According to DFT (r2SCAN), a (1 0 1)-oriented surface of D023 hafnium trialuminide (top layer Al, then Al and Hf) has a work function of 4.1 eV.
According to DFT (r2SCAN), a (2 1 1)-oriented surface of tetragonal Ta3B2 (P4/mbm, No. 127) has a work function of 4.1 eV.
According to DFT-PBEsol, a (1 0 3)-oriented surface of orthorhombic IrLa4 (Pbcm, No. 57) has a work function of 2.9 eV.
At the DFT (r2SCAN) level, a (1 0 0)-oriented surface of cubic Ir4Ca3Ge4 (I-43m, No. 217) (top layer 2 Ir, then 2 Ge) shows a work function of 4.9 eV.
At the DFT (r2SCAN) level, a (1 1 0)-oriented surface of tetragonal AlW4Ta5 (P4/mmm, No. 123) (slab thickness = 6.9 Å) shows a work function of 4.9 eV.
At the DFT (r2SCAN) level, a (11-20)-oriented surface of rhombohedral Zr3N2 (R-3c, No. 167) shows a work function of 3.3 eV.
According to DFT (r2SCAN), a (10-11)-oriented surface of hexagonal GaTaTiC (P63mc, No. 186) (top layer half a layer of C, then Ga and Ti) has a work function of 4.3 eV.
According to rev-vdW-DF2, a (101)-oriented film of In4CuNi (film thickness ~7 Å, {111}-oriented with respect to the parent cubic axes, Au in place of the outermost In) has a work function of 5.0 eV.